First-principles data

At the r²SCAN+rVV10 shifted to the HSE06 gap level, InF (Pbcm) shows a RI at 589 nm (along a) of 2.80, a refractive index along the b axis at 589 nm of 3.73 and a refractive index nc at 589 nm of 4.36.